DFT results

According to DFT-r2SCAN, Zn4InGaO7 (space group P63/mmc) (calculated at 600 K) has an a-axis lattice thermal conductivity of 12 W/mK, a b-axis lattice thermal conductivity of 12 W/mK and a lattice thermal conductivity along the c axis of 6.2 W/mK.

According to r²SCAN with spin–orbit coupling, C9H6FNO3S (space group P-1) has a VB spin splitting of 0.00 meV, an α (VB spin splitting) of 0.00 eV Å, a spin splitting of the conduction band of 0.00 meV and a conduction-band spin-splitting coefficient α of 0.00 eV Å.

At the DFT-r2SCAN level, Y5TiN4 (space group C2/m) shows an atomic volume of 16.9 A^3/atom.

According to r²SCAN+rVV10, C20H28Cu3N4O16 (space group P-1) has a mean-field critical temperature of 31 K, a Curie–Weiss temperature of -22 K and a magnon bandwidth of 16 meV.

At the r²SCAN+rVV10 level, C18H4Cl4N4S4 (space group P-1) shows an energy offset between the first and second valence bands of 1.32 eV.

At the r²SCAN with spin–orbit coupling level, TaVMoFe (space group F-43m) shows a tantalum orbital moment m_orb for S ∥ a of -0.023 μB, a vanadium orbital moment m_orb for S ∥ a of -0.052 μB and an iron orbital moment m_orb for S ∥ a of 0.061 μB.

At the DFT-r2SCAN level, CsRb2Ga3F12 (space group R-3m) shows a formation energy relative to the convex hull of 31 meV atom⁻¹, a crystal binding energy relative to isolated atoms of 4.18 eV atom⁻¹ and a density of 4.21 g/cc.

According to PET-MAD-S 1.6 (machine-learned potential), Ag6Cu (space group R-3m) has a G_VRH of 33.48 GPa, an isotropic Young's modulus in the Voigt–Reuss–Hill (VRH) scheme of 89.68 GPa, an elastic constant C11 of 148.8 GPa, an elastic constant C12 of 71.99 GPa, an elastic constant C13 of 60.19 GPa and an elastic constant C33 of 154.1 GPa.

According to r²SCAN+rVV10, the (11-20) facet of InSnSiAs (space group R3m) has a surface energy γ of 0.91 J/m2.

According to DFT-r2SCAN, PtSe2 (space group Pnma) has a formation energy relative to the convex hull of 88 meV atom⁻¹, a crystal binding energy relative to isolated atoms of 3.95 eV atom⁻¹, a density of 9.04 g/cc and a formation enthalpy with spin-orbit coupling of -0.362 eV atom⁻¹. Measurements on PtSe2 (P-3m1) find a density of 9.53 g/cm³.

According to DFT-r2SCAN, Gd3ZnAlS7 (space group P63) has a C11 of 107 GPa, a C12 of 27.2 GPa, a C13 of 41.9 GPa, a C33 of 80.7 GPa and a C44 of 33.1 GPa.

According to DFT-r2SCAN, CaLaNiGa (space group Amm2) has a C11 of 61.0 GPa, a C12 of 45.8 GPa, a C13 of 37.1 GPa, a C22 of 63.5 GPa, a C23 of 38.2 GPa and a C33 of 52.1 GPa.

At the r²SCAN+rVV10 level, Tl3PaI2Br6 (space group C2/m) shows a per-atom electron population of the occupied Tl(6s) states of 2.0, a band center ε_6s − E_VBM of occupied Tl states of -4.27 eV, a per-atom electron population of the occupied Tl(6p) states of 0.8, a per-atom electron population of the occupied Pa(6d) states of 2.6, a per-atom electron population of the occupied Pa(5f) states of 1.6 and a band center ε_5f − E_VBM of occupied Pa states of -2.56 eV.

At the DFT-r2SCAN level, Ti4Mn3Al (space group P4/mmm) shows a modulus of rigidity of 66 GPa.

At the DFT-r2SCAN level, Ti2NbSe4 (space group C2/m) shows a per-atom electron population of the occupied Ti(3d) states of 2.8, a Ti 3d-band center vs. EF (occupied states) of -2.44 eV, a per-atom electron population of the occupied Nb(4d) states of 4.2, a Nb 4d-band center vs. EF (occupied states) of -2.55 eV, a per-atom electron population of the occupied Se(4p) states of 4.5 and a Se 4p-band center vs. EF (occupied states) of -4.06 eV.

According to DFT-r2SCAN, CaAg3Al3 (space group P21/m) has a hyperbolic bandwidth of 0.00 eV and an average interband ε₂ between 800 and 2500 nm of 32.